At the HSE06 level, Al-site P in a-AlN (averaged over sites) (remark: this method missed its lab check in oxides; a learned potential made the glass) shows a vertical level above valence band (charge +1 to +2) of 0.01 eV, a vertical level below conduction band (charge +1 to +2) of 3.53 eV, a vertical level above valence band (charge +1 to 0) of 2.74 eV, a vertical level below conduction band (charge +1 to 0) of 0.78 eV, a vertical level above valence band (charge 0 to +1) of 0.20 eV and a vertical level below conduction band (charge 0 to +1) of 3.34 eV.